| compound | space group | system | theory | room-temperature linewidth of the acceptor emission band [eV] | total Huang-Rhys (HR) factor of the defect centre |
|---|---|---|---|---|---|
| InGa2Te3 | C2/m | Cd on In's site | the study of a defect (r²SCAN+rVV10, along one configuration coordinate) | 0.23 | 8.9 |